We ran r2SCAN+rVV10 on BaPdPtBi$_2$ (P2$_1$/m) and found that its DOS(E$_F$) (with SOC) is 0.52 per eV per atom. When Pt2ZnSi2 (C2/m) is calculated with r2SCAN, the DOS(E$_F$) (with SOC) is 0.27 per eV per atom and the SOC-corrected cohesive energy is 4.73 eV atom⁻¹. We ran r2SCAN on Rh2Pt6Cu (C2/m) and found that its DOS(E$_F$) (with SOC) is 1.19 per eV per atom and its SOC-corrected cohesive energy is 5.08 eV atom⁻¹. When Na$_2$UZr$_2$S$_6$ (C2/m) is calculated with r2SCAN, the DOS(E$_F$) (with SOC) is 0.36 per eV per atom. We ran r2SCAN on Sc$_5$Si$_2$Te (I4/mcm) and found that its DOS(E$_F$) (with SOC) is 0.75 per eV per atom. We ran r2SCAN on BaIr$_2$In$_8$ (C2/m) and found that its DOS(E$_F$) (with SOC) is 0.30 per eV per atom. We ran r2SCAN+rVV10 on SrSn$_2$Bi (P4/mmm) and found that its DOS(E$_F$) (with SOC) is 0.62 per eV per atom. We ran r2SCAN on Ir4Sn3Ge (Pm) and found that its DOS(E$_F$) (with SOC) is 0.39 per eV per atom.